| Crystal | Space group | Theory | Cell volume (9 atoms) [Å³] |
|---|---|---|---|
| Nb5Mo4 | P-3m1 | PBEsol | 147.7 |